Simulation summary

compound	space group	case	theory	V/N [Å³ per atom]
Cu2TiCs2Po4	C222, No. 21	-	r2SCAN+rVV10	34.1
Ir4Mg8Sr	I4/mmm, No. 139	-	r²SCAN	18.6
La3CoIn	C2/m	-	r²SCAN	30.1
CuLa	Pm-3m, No. 221	-	r²SCAN	24.3
SnInTl2Br5	Cmc21, No. 36	-	r2SCAN+rVV10	35.3
SiAs4Te8	F-43m, No. 216	-	r2SCAN+rVV10	30.9
AlPbAtO6	P312, No. 149	-	r²SCAN	14.1
GaBa	R-3m, No. 166	[11-20] axis strained uniaxially by -3%	r²SCAN	38.5
GaInY2C2O2	P3m1, No. 156	-	SevenNet-0+D3(BJ) (machine-learned potential)	14.7
In2AuAg2Pd2	C2/m, No. 12	-	r²SCAN	17.8
Ga4BiSb3	P-43m	-	r2SCAN+rVV10	29.2
Fr2AsCl5	I4mm, No. 107	(001) plane strained biaxially by -0.75%	PBEsol	35.1